Calculated properties

At the r2SCAN+rVV10 level, FeVO3 [P6_3/mmc] shows a conventional cell volume (10 atoms) of 103.4 Å³ and a volume per atom of 10.34 Å³. At the optPBE-vdW level, AgSCO3F3 [R-3] shows a unit cell volume (hexagonal axes) of 782.2 Å³ and a number of formula units Z of 6.